Simulation summary

According to DFT (r2SCAN), CuCo3S8 [R-3] has a ΔH_f of -0.38 eV per atom. At the DFT (r2SCAN) level, MnAl5 [P-62m] shows a ΔH_f of -0.09 eV per atom.